Computed values

Sn2CdO3 [Cmm2]; PBE+D3(BJ); unit cell volume: 403.8 Å³; number of formula units Z: 4
In3GaTe2Se2 [Cm]; PET-MAD-S 1.6+D3(BJ) (machine-learned potential); unit cell volume: 493.9 Å³; number of atoms in the cell: 16; volume per atom: 30.87 Å³
TiWO5 [Cm]; PET-OMat-S (machine-learned potential); unit cell volume: 190.1 Å³; number of formula units Z: 2
Cs2SeSO5 [P1]; DFT-r2SCAN; unit cell volume (9 atoms): 217.7 Å³
HfZrZnIn [I4/mmm]; DFT-r2SCAN; unit cell volume (Z = 4): 316.9 Å³
GaAl2P2As [Imm2]; rSCAN; unit cell volume (12 atoms): 254.0 Å³
OsIr3 [Pm-3m]; r²SCAN+rVV10; unit cell volume (Z = 1): 56.12 Å³
Rb2Li2RhO4 [C2/m]; DFT-PBEsol; unit cell volume: 226.9 Å³; number of formula units Z: 2; volume per atom: 12.61 Å³